a copper(100) (Fm-3m)/nickel antimonide (10-10) (P63/mmc) junction was studied in r²SCAN+rVV10, where its work of separation equals 1.93 J/m², its shortest distance across equals 2.49 Å and its contact potential equals -0.178 eV. CaMgPt2Ge2 (space group #164) was studied in r²SCAN, where its absorption of a small sphere in water (400 to 700 nm) equals 25 μm²/μm³ and its absorption of a small sphere in water (700 to 1350 nm) equals 4.7 μm²/μm³. Within r²SCAN, Ho3Cu4Sn4 (space group #71) is found to have a states at the Fermi level per eV per atom of its element (Ho 5d) of 0.34, a states at the Fermi level per eV per atom of its element (Cu 3d) of 0.062, a states at the Fermi level per eV per atom of its element (Sn 5s) of 0.011 and a states at the Fermi level per eV per atom of its element (Sn 5p) of 0.16. Rb2UOS3 (space group #71) was studied in r²SCAN+rVV10, where its electron density of states mass equals 9.6 m_e, its effective density of conduction states at 300 K equals 7.5e+20 per cm³, its distance to the next conduction band equals 0.00 eV, its hole mass equals 1.3 m_e, its hole density of states mass equals 3.8 m_e and its effective density of valence states at 300 K equals 1.9e+20 per cm³. Mg2Cd3S4Se (space group #44) (on the lattice of Mg2Zn3S4Se) was studied in GGA-PBEsol, where its lowest optical phonon at the zone centre (negative if imaginary) equals -25.18 cm⁻¹, its mean electronic relative permittivity equals 5.485 and its long-wavelength refractive index (mean over directions) equals 2.342. Cs3Rb2InBr6 (space group #12) was studied in HSE06, where its calculated band gap equals 3.91 eV. P21 HfZrO4(001) [ferroelectric hafnia (100)] on R-3m Ge4As2Te7(0001) was studied in r²SCAN+rVV10 with HSE06 band edges, where its valence offset (film less substrate) equals -4.21 eV and its conduction offset (film less substrate) equals 1.35 eV. Within HSE06+SOC, AlAs/In0.25Al0.125Ga0.625P on GaAs(001) is found to have an electron barrier from the first layer into the second of 0.0788 eV, a hole barrier from the first layer into the second of -0.0978 eV, a calculated first layer's gap of 1.97 eV and a calculated second layer's gap of 1.95 eV. Within r²SCAN, AlGeTe (space group R-3m) is found to have a net moment of 0.00 μB per atom. Within r²SCAN, Ca3Ir2Zn (space group #167) is found to have a unscreened plasma energy of free electrons of 3.93 eV, a least unscreened plasma energy over polarisations of 2.24 eV, a lowest plasmon of 9.17 eV, a plasmonic quality −ε1/ε2 at 633 nm of 0.18 and a sunlight absorbed by an opaque piece of 52 %. Zn2PN3 (space group Cmc21) was studied in GGA-PBEsol, where its calculated smallest direct gap equals 3.366 eV. Within r²SCAN+rVV10, NiSnSe4 (space group C2/m) is found to have a states at Fermi level with spin-orbit coupling of 0.11 per eV per atom. La(SeO4)F (space group #12) was studied in r²SCAN, where its shear modulus equals 16.4 GPa, its Young's modulus equals 44.9 GPa, its Poisson ratio equals 0.37, its density equals 4.18 g/cm³, its hydrostatic bulk modulus equals 54.5 GPa and its universal anisotropy index equals 7.9. Within rigid-ion Morse (force field), MgSc2GeO6 (space group P-3m1) (+0.8% biaxial strain in the (0001) plane) is found to have a lowest optical phonon at the zone centre (negative if imaginary) of -79.99 cm⁻¹. Within HSE06, CaCo2Ga2 (space group #139) (on the lattice of CaCo2Si2) is found to have a calculated band gap of 0.00 eV. Ca2ScIr4Ge3 (space group #115) was studied in r²SCAN, where its permittivity at 633 nm (ε1) equals 6.1 and its permittivity at 633 nm (ε2) equals 16. Within r²SCAN, VCo6Si (space group #123) is found to have a volume of 10.9 Å³ per atom. Within r²SCAN, ZrTiO4 (space group #18) is found to have a volume of 11.4 Å³ per atom. LiLa2AuO2Te2 (space group #115) (+0.75% biaxial strain in the (001) plane) was studied in r²SCAN, where its static permittivity equals 21.4. Within r²SCAN+rVV10, CaPd4Al8 (space group #139) is found to have a volume of 16.0 Å³ per atom. A Ba substitutional on Rb (Ba(Rb)) (site 2 of 2) in CsRb4I5 (space group #166) (1 in 12) was studied in r²SCAN+D3(BJ)-ATM (remark: doubtful: it includes the strain energy of another functional's geometry), where its substitution energy equals 0.93 eV. KLiAgF6 (space group #5) was studied in r²SCAN+SOC, where its magnetic anisotropy constant equals 0.22 MJ/m³, its magnetic anisotropy energy equals 0.19 meV per magnetic atom and its spin magnetisation equals 0.08 T. Sr3Rh4Cu2 (space group C2/m) was studied in r²SCAN, where its states at the Fermi level equals 0.51 per eV per atom. CaGeTe2 (space group R-3m) was studied in r²SCAN+rVV10, at 300 K with vibrations, where its volume at 300 K with vibrations by r2SCAN equals 30.12 Å³ per atom.